cotunnite-type thorium disulfide
functional: PET-MAD-S 1.6 (machine-learned potential)
volume of the unit cell: 267.0 Å³
number of formula units Z: 4
volume per atom: 22.25 Å³

tetragonal Al7CdLa2 (P4mm, no. 99)
functional: r2SCAN meta-GGA
volume of the unit cell (Z = 1): 216.6 Å³

rhombohedral Ta5C4N (R-3m, no. 166)
functional: r2SCAN meta-GGA
volume of the unit cell (hexagonal axes, Z = 3): 330.9 Å³

CrGeSe4 (C2/m)
functional: r2SCAN+rVV10
volume of the unit cell: 261.2 Å³
number of atoms in the cell: 12

In8N3As4Bi (P3m1)
functional: GGA-PBEsol
volume of the unit cell: 383.1 Å³
number of atoms in the cell: 16

Ru2Ge3 (P-4c2)
functional: B3LYP
volume of the unit cell (Z = 4): 317.0 Å³

tetragonal GaNi2Mo (P4/mmm, no. 123)
functional: MACE-MPA-0 (machine-learned potential)
volume of the unit cell: 50.93 Å³
number of formula units Z: 1
volume per atom: 12.73 Å³

monoclinic TaLaSr2N4 (C2/m, no. 12)
functional: GGA-PBE
volume of the unit cell (16 atoms): 255.2 Å³

tetragonal CoW4P (P4/mcc, no. 124)
functional: r2SCAN meta-GGA
volume of the unit cell: 167.1 Å³
number of formula units Z: 2

orthorhombic In2IrCa (Cmcm, no. 63)
functional: OFR2
volume of the unit cell: 350.5 Å³
number of atoms in the cell: 16

monoclinic NiCoGe2 (P21/m, no. 11)
functional: r2SCAN meta-GGA
volume of the unit cell (8 atoms): 101.6 Å³

Fe4Pt2Au3 (Imm2)
functional: PET-OMat-S (machine-learned potential)
volume of the unit cell (Z = 2): 268.5 Å³

tetragonal In2BaSiTe6 (I422, no. 97)
functional: r2SCAN+rVV10
volume of the unit cell (40 atoms): 1482 Å³

tetragonal Fe3Mg5H20 (I-4m2, no. 119)
functional: r2SCAN meta-GGA
volume of the unit cell (56 atoms): 390.3 Å³

trigonal ordered Mg0.5Zn0.5S (P3m1, no. 156)
functional: GGA-PBEsol
volume of the unit cell: 83.26 Å³
number of atoms in the cell: 4

delta-SnAu
functional: GGA-PBEsol
volume of the unit cell: 90.18 Å³
number of atoms in the cell: 4
volume per atom: 22.54 Å³